compound	symmetry	system	theory	remark	result
Ge4 In1 La2 Pd3	P4̄m2	-	r²SCAN	-	states at the Fermi level per eV per atom of its element (Ge 4p) 0.31
F1 O2 Se1 Tl1	P2₁/m	-	r2SCAN+rVV10	-	calculated least direct gap 3.08 eV; calculated band gap with spin-orbit coupling 2.94 eV
Ag1 Al1 Mg2 S4	I4̄2m	-	PET-OMAD-S+D3(BJ) (machine-learned potential)	-	formation energy -1.16 eV/atom
C2 Zr3	P3̄m1	-	r²SCAN	metallic, and in good metals electrons carry most of the heat	electronic thermal conductivity by Wiedemann Franz at 300 K 19 W/(m K); bulk over shear modulus 2.65; longitudinal sound speed 5.92 km/s; transverse sound speed 2.97 km/s; mean sound speed 3.33 km/s; Debye temperature 395 K; minimum lattice thermal conductivity 1.0 W/(m K)
K2 O9 Te4	P2₁/c	-	r2SCAN shifted to the HSE06 gap	-	onset of direct absorption at 1 per μm 4.43 eV; calculated onset above band gap 0.23 eV; onset of direct absorption at 10 per μm 4.75 eV; direct absorption at 589 nm 0.00 per μm; efficiency of an ideal solar cell 0.5 μm thick by direct absorption 0.0 %
Ir3Si5	P21/c	(010) surface, ending in Si over half a plane of Ir2Si2 and 2 Ir	r²SCAN	-	work function 4.81 eV
RbDyO₂(0001)/SrS₂(112) heterojunction	-	-	r2SCAN+rVV10 with HSE06 band edges	4f levels left out	valence offset (film less substrate) 1.28 eV; conduction offset (film less substrate) 3.94 eV
Sr2GaTaO6	I4/m	-	r2SCANh	-	magnetic moment 0.00 μB/atom
Fe6 Ge16 Si3	R3̄m	-	r²SCAN	the magnetic order is undecided	magnetic moment 0.51 μB/atom
La1 Mg8 Sb6	R3̄	-	r2SCAN+rVV10	-	unscreened plasma energy of free electrons 2.40 eV; least unscreened plasma energy over polarisations 0.69 eV; lowest plasmon 13.36 eV; sunlight absorbed by an opaque piece 64 %; daylight through a 10 nm film 40 %; width of hyperbolic range 0.38 eV
orthorhombic LaGaO₃	Pnma	point defect Liᵢ	the study of a defect (r2SCAN, against HSE06's band edges, with one trapped carrier's self-interaction removed)	-	defect's formation energy in mid-gap, under the growth that favours it 2.17 eV; interstitial's formation energy in mid-gap, from its element 0.64 eV
Al1 La3 S7 Zn1	P6₃	point defect V_S, 6c lattice site at (0.1, 0.58, 0.27) in reduced coordinates	DD-RSH-CAM	further charges may be stable	transition level above valence band (+2/0) 2.36 eV; transition level below conduction band (+2/0) 1.32 eV
Ac1 Ca1 Rh1 Zn1	Amm2	-	r²SCAN	-	mean Bader charge (Ca) 1.32 e; mean Bader charge (Ac) 1.33 e; mean Bader charge (Rh) -1.71 e; mean Bader charge (Zn) -0.94 e
Ag2 Ba2 Cu1 F14 Zn1	C2/c	-	r²SCAN	-	hole mass (at 4° from the normal to the bc plane) 32 m_e; hole mass (along b) 37 m_e
Mg2 N3 Nb1	P2₁/c	temperature: 300	derived from AMSET without the carriers' screening of phonons (r2SCAN's bands fitted to HSE06's, with spin-orbit coupling), and from the phonons' Boltzmann equation (r2SCAN)	-	peak figure of merit with holes at 600 K for the lattice scaled from 300 K 0.109
Sb2 Si1 Te4	R3̄m	point defect Liᵢ	a hydrogen-like model (on r2SCAN+rVV10's band mass)	a hydrogen-like estimate	defect's donor level, below the conduction-band bottom 0.00 eV; defect's deepest level, from the nearer band edge 0.00 eV
Br8 Cd2 K1 Mn1	P1̄	-	r2SCAN+U+rVV10	-	magnetic moment 0.33 μB/atom
amorphous Hf50La34Al16 oxynitride with 21% N	-	-	r2SCAN+rVV10	a learned potential made the glass; this method failed its lab check; its conductivities tend to be low	Allen-Feldman thermal conductivity at 300 K 0.744 W/(m K); thermal diffusivity at 300 K 0.329 mm²/s
Cu2HgGeTe3S	Cm	-	r2SCAN + SOC	The undoped crystal's own electrons and holes change the coefficient by 10 μV/K or more up to 10²⁰ per cm³ at 300 K, up to 10²⁰ at 600 K and up to 10²⁰ at 900 K, and the second set's often at heavier doping and lower temperature too. Those values, of which some even have their sign reversed, hang on the overlap, and on giving electrons and holes the same relaxation time. r2SCAN can close a real gap. HSE06 gives these bands a gap of 0.27 eV	undoped Seebeck coefficient (third, 300 K) -19 μV/K; undoped Seebeck coefficient (third, 600 K) -33 μV/K; undoped Seebeck coefficient (third, 900 K) -41 μV/K
TiGeTe	P4/nmm	on the lattice of HfGeTe	GGA-PBEsol	-	density of states within about 0.2 eV of the Fermi level 0.429 states/eV per atom
Mo1 Ni6 W1	P4/mmm	1:1 superlattice	MACE-MPA-0 (machine-learned potential)	-	elastic constant C44 124.4 GPa; Poisson's ratio (Hill average) 0.339; longitudinal speed of sound in a polycrystal 5.418 km/s; transverse speed of sound in a polycrystal 2.671 km/s; elastic Debye temperature 388.5 K
B2 Fe2 Nb1 Ta1	Amm2	point defect C_B (site 1 of 2), 1 in every 10 substituted	r²SCAN	-	lattice constant a 3.057 Å; lattice constant b 3.221 Å; lattice constant c 13.92 Å; mean distance from the doped site to its 2 nearest neighbours 1.751 Å; change in volume per atom -0.610 %
C28H16Cu2FeN12	P-1	S on N's site, site 2i at 0.2 0.79 0.02	HSE	-	transition level above valence band (+1/0) 1.01 eV; transition level below conduction band (+1/0) 1.71 eV
Al2 P4 Sr3	C2/c	point defect Al_P, crystallographic site 8f, atomic coordinates (0.12, 0.32, 0.02)	r2SCAN with HSE06 band edges	-	zero phonon line (hole capture at charge -1) 1.08 eV; relaxation energy (hole capture at charge -1) 0.35 eV; mean phonon energy (hole capture at charge -1) 31 meV; lower bound on the Huang Rhys factor (hole capture at charge -1) 11.3; classical barrier to nonradiative capture (hole capture at charge -1) 0.38 eV; emission peak if radiative (hole capture at charge -1) 0.73 eV